Computed values

bismuth oxyselenide (112) on top of potassium arsenide (101̄0) / r2SCAN+rVV10 / work of separation (WoS): 0.86 J m-2 / d_min (film–substrate): 2.50 angstrom
chromium aluminum carbide (0001) on top of lanthanum rhodate (110) / r2SCAN+rVV10 (remark: this method failed a lab check: work of separation) / work of separation (WoS): 2.98 J m-2
film of ruthenium(0001) on platinum silicide (210) / r2SCAN+rVV10 (remark: this method failed its lab check) / interfacial cleavage energy: 3.47 J m-2 / Wad (capped at 2γ_metal): 3.47 J m-2 / contact angle: 86 °
titanium aluminide (101) on top of aluminum(111) / r2SCAN+rVV10 / work of separation (WoS): 3.22 J m-2 / d_min (film–substrate): 2.77 angstrom / ΔΦ (film relative to the substrate): 0.305 eV
zinc tin arsenide (110) on top of AlInAs₂(112) [zincblende (110)], lattice match 2 / r2SCAN+rVV10 / interfacial separation energy per unit area: 1.60 J m-2 / closest approach of atoms across the junction: 2.44 angstrom / interfacial dipole: 0.06 eV
titanium aluminum carbide 312 (0001) on top of rubidium manganese fluoride (111) / r2SCAN+rVV10 (remark: this method failed a lab check: work of separation) / work of separation (WoS): 2.21 J m-2
silver thioarsenate (010) on top of lutetium niobate (221̄) / r2SCAN+rVV10 / work of separation (WoS): 0.729 J m-2 / d_min (film–substrate): 2.31 angstrom / interfacial dipole: 0.00538 eV
film of osmium(0001) on tungsten trioxide (1̄01) / r2SCAN+rVV10 (remark: this method failed a lab check: a work of adhesion's change between two substrates) / interfacial cleavage energy: 0.83 J m-2 / Wad (capped at 2γ_metal): 0.83 J m-2 / contact angle: 141 °